Calculated properties

- VHfS4 (space group P2/m, monoclinic): PBE+D3(BJ) volume of the unit cell (6 atoms) 113.0 Å³
- NaTl3Nb4O9(PO4)2 (space group Ama2, orthorhombic): r2SCAN volume of the unit cell (108 atoms) 1561 Å³